crystal & functional & remark & harmonic heat capacity (100 K) [J/(g K)] & harmonic heat capacity (150 K) [J/(g K)] & harmonic heat capacity (200 K) [J/(g K)] & harmonic heat capacity (250 K) [J/(g K)] & harmonic heat capacity (300 K) [J/(g K)] & harmonic heat capacity (400 K) [J/(g K)] \\
\hline
C-H glass (42 at.% H, balance C, density 1.526 g/cm³) & r2SCAN+rVV10 & a learned potential made the glass & 0.312 & 0.498 & 0.684 & 0.874 & 1.06 & 1.42 \\
In$_{0.81}$Zn$_{0.19}$O$_{1.41}$ glass & r2SCAN+rVV10 & a learned potential made the glass & 0.173 & 0.250 & 0.307 & 0.348 & 0.376 & 0.411 \\